We ran HSE06 on Hf2(CN2)N2 [P-3m1] (temperature: 300) and found that its c-axis κl at room temperature obtained by solving the BTE at the HSE06 level is 3.31 W m-1 K-1.

We ran HSE06 on BaMgPt2O6 [C2/m] (temperature: 300) and found that its c-axis κl at room temperature obtained by solving the BTE at the HSE06 level is 5.23 W m-1 K-1.

When HfSnO4 [P2/c] (temperature: 300) is calculated with HSE06, the c-axis κl at room temperature obtained by solving the BTE at the HSE06 level is 18.44 W m-1 K-1.